With r²SCAN+U, we obtain for monoclinic Tl₂PuCl₆ [C2/m, no. 12] a magnetisation of 0.17 T.
Calculations on monoclinic K₃GdF₆ [P2₁/c, no. 14] with r²SCAN yield a magnetisation of 0.43 T.
Calculations on cubic Ce₆Mg₂₃Si [Fm3̄m, no. 225] with r²SCAN yield a magnetisation of 0.12 T and a spin polarisation at Fermi level of 17 %.
Calculations on triclinic Ba₈Au₂Zn [P1, no. 1] with r²SCAN yield a magnetisation of 0.007 T and a spin polarisation at Fermi level of -4 %.